We ran HISS on rhombohedral BeHg<sub>2</sub>Zn<sub>2</sub>Te<sub>5</sub> in R3m and found that its cell volume V (hexagonal axes, 30 atoms) is 889.8 Å³ and its volume per atom is 29.66 Å³. We ran PET-MAD-S 1.6 (machine-learned potential) on orthorhombic KNaMgZnP<sub>2</sub> in Pmm2 and found that its cell volume V is 132.1 Å³, its number of formula units Z is 1 and its volume per atom is 22.02 Å³. We ran HSE06 hybrid DFT on triclinic K<sub>2</sub>Cu<sub>2</sub>GeS<sub>4</sub> in P1 and found that its cell volume V is 402.3 Å³ and its number of formula units Z is 2. We ran DFT (PBEsol) on cubic La<sub>3</sub>Pb in Pm-3m and found that its cell volume V (Z = 1) is 123.8 Å³. We ran r²SCAN+rVV10 on monoclinic C<sub>5</sub>H<sub>8</sub>AgBrN<sub>2</sub> in C2/c and found that its cell volume V is 1492 Å³, its number of formula units Z is 8 and its volume per atom is 10.97 Å³. We ran r2SCAN meta-GGA on hexagonal La<sub>3</sub>CuSiSe<sub>7</sub> in P6<sub>3</sub> and found that its cell volume V (Z = 2) is 616.6 Å³ and its volume per atom is 25.69 Å³. We ran rigid-ion Morse (force field) on orthorhombic strontium tin oxide in Pnma and found that its cell volume V (Z = 4) is 267.2 Å³. We ran DFT (PBE) on orthorhombic MnNi<sub>3</sub>Ge<sub>2</sub> in Pnma and found that its cell volume V (Z = 4) is 304.1 Å³. We ran PET-OMat-S (machine-learned potential) on tetragonal TaMo<sub>2</sub> in I4/mmm and found that its cell volume V (Z = 2) is 98.99 Å³ and its volume per atom is 16.50 Å³. When KCrAs2O7 in C2 is calculated with DFT (PBEsol), the cell volume V is 389.7 Å³ and the number of formula units Z is 2. We ran PET-MAD-S 1.6 (machine-learned potential) on monoclinic SrLuF<sub>5</sub> in C2/c and found that its cell volume V (Z = 4) is 368.7 Å³. We ran r2SCAN meta-GGA on TlBa6In2Ta3O18 in I4/m and found that its cell volume V (Z = 2) is 871.8 Å³. We ran r2SCAN meta-GGA on tetragonal CaNi<sub>4</sub>P<sub>2</sub> in P4<sub>2</sub>/mnm and found that its cell volume V is 178.1 Å³ and its number of atoms in the cell is 14. We ran r²SCAN+U on BaFeTeO6 in C2221 and found that its cell volume V (36 atoms) is 536.4 Å³ and its volume per atom is 14.90 Å³. We ran PBE+D3 on manganese metatitanate-I (remark: D3 may have made this false) and found that its cell volume V (hexagonal axes, Z = 6) is 327.6 Å³. We ran r2SCAN meta-GGA on ThOs2B3 in Cmmm and found that its cell volume V is 146.3 Å³ and its number of atoms in the cell is 12.